V2MnCo9 (space group P4/mmm) by r²SCAN → colour CIELAB (L*) 83, colour CIELAB (a*) 2, colour CIELAB (b*) 0.00, colour CIELAB (C*) 2
Ca2PtZn3 (space group P6_3/mmc) by r²SCAN → colour CIELAB (L*) 82, colour CIELAB (a*) -3, colour CIELAB (b*) 3, colour CIELAB (C*) 4
CuAu (space group Pmma) by r²SCAN → colour CIELAB (L*) 84, colour CIELAB (a*) 1, colour CIELAB (b*) 9, colour CIELAB (C*) 9
Ca2MgSn8 (space group P4/mmm) by r²SCAN → colour CIELAB (L*) 91, colour CIELAB (a*) 0.00, colour CIELAB (b*) 1, colour CIELAB (C*) 1
Zr5In3 (space group Cmmm) by r²SCAN → colour CIELAB (L*) 78, colour CIELAB (a*) -3, colour CIELAB (b*) 2, colour CIELAB (C*) 4
Pd8Cu2Sn (space group C2/m) by r²SCAN → colour CIELAB (L*) 82, colour CIELAB (a*) 1, colour CIELAB (b*) 4, colour CIELAB (C*) 4
Y3RuAl3Si2 (space group P-62m) by r²SCAN → colour CIELAB (L*) 74, colour CIELAB (a*) 2, colour CIELAB (b*) -4, colour CIELAB (C*) 5
Ti5P3O (space group P63/mcm) by r²SCAN → colour CIELAB (L*) 79, colour CIELAB (a*) 2, colour CIELAB (b*) 11, colour CIELAB (C*) 11
NiInGa2 (space group Cmcm) by r²SCAN → colour CIELAB (L*) 86, colour CIELAB (a*) -2, colour CIELAB (b*) 3, colour CIELAB (C*) 3
Mg2ZnSn2 (space group Ibam) by r²SCAN → colour CIELAB (L*) 84, colour CIELAB (a*) -4, colour CIELAB (b*) -6, colour CIELAB (C*) 7
Au4InSn2Bi (space group I4/mmm) by r²SCAN → colour CIELAB (L*) 93, colour CIELAB (a*) 1, colour CIELAB (b*) -1, colour CIELAB (C*) 2
HfPtGa (space group P-62m) by r²SCAN → colour CIELAB (L*) 77, colour CIELAB (a*) -4, colour CIELAB (b*) 0.00, colour CIELAB (C*) 4